Computed values

hexagonal NbRu3 [#194] by r²SCAN -> volume of the conventional unit cell (8 atoms) 116.2 Å³
trigonal EuMg2Sb2 [#164] by PBE -> volume of the conventional unit cell (Z = 1) 148.3 Å³
Mg3Zn2Sn [P4/mmm] by HSE06 -> volume of the conventional unit cell (6 atoms) 119.9 Å³, volume per atom 19.98 Å³
monoclinic Ba8Au2P [#12] by PBEsol -> volume of the conventional unit cell 1026 Å³, number of atoms in the cell 22